{"formula": "Y3C4I2", "sg": "Cmc2_1", "xc": "rev-vdW-DF2", "unit cell volume [Å³]": 740.5, "number of formula units Z": 4}
{"formula": "Pb3ZrTi2O9", "sg": "P4mm", "xc": "SevenNet-l3i5 (machine-learned potential)", "unit cell volume (15 atoms) [Å³]": 217.5}
{"formula": "Tl4HfSe4", "sg": "P-1", "xc": "r2SCAN+rVV10", "unit cell volume (45 atoms) [Å³]": 1290}
{"formula": "hexagonal praseodymium(III) oxide", "xc": "r2SCAN meta-GGA", "unit cell volume [Å³]": 79.60, "number of formula units Z": 1}
{"formula": "K2AgIrCl6", "sg": "R-3", "xc": "r2SCAN+rVV10", "unit cell volume (hexagonal axes, Z = 3) [Å³]": 720.9}
{"formula": "Bi2Mo2O9", "sg": "Pbcn", "xc": "r2SCANh", "unit cell volume (52 atoms) [Å³]": 707.7}
{"formula": "Cs4HfIn4SiP8", "sg": "I222", "xc": "r2SCAN+rVV10", "unit cell volume (36 atoms) [Å³]": 1058, "volume per atom [Å³]": 29.38}
{"formula": "Mo2SSe3", "sg": "P2/m", "xc": "PET-MAD-S 1.6+D3(BJ) (machine-learned potential)", "unit cell volume [Å³]": 240.2, "number of formula units Z": 2}
{"formula": "NbNi3", "sg": "Pm-3m", "xc": "DFT-LDA", "unit cell volume (4 atoms) [Å³]": 47.13, "volume per atom [Å³]": 11.78}
{"formula": "La3Pt4Si2", "sg": "C2/m", "xc": "r2SCAN meta-GGA", "unit cell volume (18 atoms) [Å³]": 404.3}
{"formula": "Zr2Fe15Al2", "sg": "R-3m", "xc": "r2SCAN meta-GGA", "unit cell volume (hexagonal axes) [Å³]": 760.4, "number of formula units Z": 3}
{"formula": "titanium dioxide(B)", "xc": "GFN1-xTB (tight binding)", "unit cell volume [Å³]": 253.8, "number of atoms in the cell": 24, "volume per atom [Å³]": 10.57}
{"formula": "LaY2H6F3", "sg": "R-3m", "xc": "SevenNet-l3i5 (machine-learned potential)", "unit cell volume (hexagonal axes, Z = 3) [Å³]": 538.3}
{"formula": "WNbS2Se2", "sg": "P3m1", "xc": "PBE+D3(BJ)", "unit cell volume (6 atoms) [Å³]": 115.6}
{"formula": "Mg3Sc3CuGe2", "sg": "P-62m", "xc": "PET-OMAD-S (machine-learned potential)", "unit cell volume [Å³]": 167.2, "number of atoms in the cell": 9}
{"formula": "InGaAl2O6", "sg": "Cm", "xc": "MACE-MPA-0 (machine-learned potential)", "unit cell volume [Å³]": 222.7, "number of formula units Z": 2}
{"formula": "Ag2ZnCl4", "sg": "Fmm2", "xc": "SevenNet-0 (machine-learned potential)", "remark": "doubtful: it relaxed to a cell whose proportions differ from the given one's by over 8%", "unit cell volume [Å³]": 821.5, "number of formula units Z": 4}
{"formula": "NiCo3Cr8S16", "sg": "R3m", "xc": "r2SCAN meta-GGA", "unit cell volume (hexagonal axes, Z = 3) [Å³]": 1454, "volume per atom [Å³]": 17.31}
{"formula": "α-beryllium oxide", "xc": "r2SCAN meta-GGA", "unit cell volume [Å³]": 27.40, "number of formula units Z": 2}
{"formula": "β-InSe", "sg": "P63/mmc", "xc": "PBE+D3", "unit cell volume [Å³]": 238.5, "number of formula units Z": 4}
{"formula": "beta-lithium nitride", "xc": "DFT (PBEsol)", "unit cell volume [Å³]": 67.41, "number of formula units Z": 2, "volume per atom [Å³]": 8.427}
{"formula": "Ni5Sn3", "sg": "Cmmm", "xc": "PET-OMat-S (machine-learned potential)", "unit cell volume (Z = 2) [Å³]": 231.7, "volume per atom [Å³]": 14.48}
{"formula": "Ga2Al2P3As", "sg": "Amm2", "xc": "PET-OMAD-S+D3(BJ) (machine-learned potential)", "unit cell volume [Å³]": 325.2, "number of formula units Z": 2, "volume per atom [Å³]": 20.32}
{"formula": "InSiTe3", "sg": "P-31m", "xc": "r2SCAN+D3(BJ)", "unit cell volume [Å³]": 312.8, "number of atoms in the cell": 10, "volume per atom [Å³]": 31.28}